r²SCAN+rVV10 gives Rb3U3NpS8 in R-3m a spin polarisation of current of 100 %.